DFT results

We ran r²SCAN+rVV10 on monoclinic LiPH2Se2 (space group C2/m) and found that its hole density of states mass is 1.8 m_e, its effective density of valence states at 300 K is 6e+19 per cm³ and its distance to the next valence band is 0.37 eV. When triclinic LiHCO3 (space group P-1) is calculated with r²SCAN+rVV10, the hole density of states mass is 5.3 m_e, the effective density of valence states at 300 K is 3e+20 per cm³ and the distance to the next valence band is 0.59 eV. When BiSbS3 (space group C2/m) is calculated with r²SCAN+rVV10, the hole density of states mass is 0.98 m_e, the effective density of valence states at 300 K is 2.4e+19 per cm³ and the distance to the next valence band is 0.44 eV.